r²SCAN+rVV10 run on Cd2ZrF8·6H2O (space group C2/c, monoclinic) finished: in-plane electron mass = 0.57 m0, electron density-of-states effective mass = 0.56 m0, effective conduction band density of states (300 K) = 1.1e+19 cm^-3, energy separation to the next conduction band = 0.55 eV, effective mass (holes) = 11 m0, mh* (∥ layers) = 20 m0
EAM (force field) run on Al5NiTiW (space group P2, monoclinic) (remark: doubtful: it relaxed to a cell whose proportions differ from the given one's by over 8%) finished: lowest optical phonon frequency at Γ (imaginary shown as negative) = 47.91 1/cm
r²SCAN+rVV10 run on Ba2Bi2Mg (space group Cmc21, orthorhombic) finished: CBM effective mass = 0.21 m0
DD-RSH-CAM run on Ag2CdSSe3Si (space group Cm, monoclinic), F replacing Se (F_Se), Wyck. 2a, frac. coords. 0.67 0 0.24 finished: donor level (+/0) above Ev = 1.89 eV, donor level (+/0) below Ec = 0.02 eV
r2SCAN meta-GGA run on AlPO4 (aluminum phosphate) (space group C2, monoclinic) finished: dimensionless Fröhlich coupling strength for electrons = 2.11, Eb (electron polaron) = 194 meV, polaron-renormalized electron effective mass = 0.88 m0, mean polar LO phonon energy = 89 meV
r2SCAN meta-GGA run on LiNd2OsO6 (space group P21/c) finished: average spin moment per Os atom including induced moments = 3 Bohr magnetons
r2SCAN meta-GGA run on BaCa2MgO8Si2 (space group P-3, trigonal), 300 K finished: phonon frequency below which 50% of the heat is carried = 69 1/cm, phonon frequency below which 90% of the heat is carried = 276 1/cm
r2SCAN meta-GGA run on Ir4P4Se3S (space group R3) finished: directionally averaged hole effective mass (harmonic mean) = 0.502 m0